Simulation summary

yttrium oxynitrate (YO(NO3)) (Pcca) by r2SCAN+rVV10 => molar heat capacity at constant volume at 50 K 16.8 J/(mol K), molar heat capacity at constant volume at 100 K 46.8 J/(mol K), molar heat capacity at constant volume at 200 K 79.2 J/(mol K), molar heat capacity at constant volume at 298 K 98.4 J/(mol K), molar heat capacity at constant volume at 600 K 127.2 J/(mol K), molar heat capacity at constant volume at 1000 K 139.8 J/(mol K)
ScAg<sub>3</sub>Au<sub>12</sub> (P4/mmm) by r²SCAN => formation energy relative to the convex hull 33 meV/atom, cohesive energy (E<sub>coh</sub>) 3.55 eV atom⁻¹, DOS at the Fermi level 0.34 per eV per atom, band-structure Sommerfeld coefficient γ<sub>band</sub> 12.8 mJ/(mol K²), density ρ 16.13 g cm⁻³, spin-orbit-corrected formation energy per atom -0.195 eV atom⁻¹
UVSe<sub>3</sub> (Pnma) by r²SCAN => vibrational entropy at 50 K 25.0 J/(mol K), vibrational entropy at 100 K 71.5 J/(mol K), vibrational entropy at 200 K 142.5 J/(mol K), vibrational entropy at 298 K 189.5 J/(mol K), vibrational entropy at 600 K 274.5 J/(mol K), vibrational entropy at 1000 K 337.5 J/(mol K)
PuZrB4 (P6/mmm) by r²SCAN => formation energy relative to the convex hull 0.0 meV/atom, cohesive energy (E<sub>coh</sub>) 6.40 eV atom⁻¹, DOS at the Fermi level 0.30 per eV per atom, band-structure Sommerfeld coefficient γ<sub>band</sub> 4.26 mJ/(mol K²), density ρ 9.45 g cm⁻³, spin-orbit-corrected formation energy per atom -0.807 eV atom⁻¹